Simulation summary

[r2SCAN+SOC] LiNbO3-type PbZnO₃: valence-band spin splitting Δv = 0.00 meV, conduction-band spin splitting Δc = 0.00 meV
[PBEsol+SOC] FrCs₃Br₄ (Cmmm), biaxially strained by -2.25% in the (010) plane: calculated band gap Eg = 3.90 eV
[r2SCAN meta-GGA] NaCl-type magnesium selenide(311), outermost layer a half layer of Se, subsurface Mg, from the bulk band edges: surface IP = 6.07 eV
[r2SCAN+rVV10] HfGeTe₄ (Cmc2₁): absolute value of eQV_zz/h at the germanium nucleus = 57.4 MHz, position of the highest-frequency peak in the germanium NQR spectrum = 9.51 MHz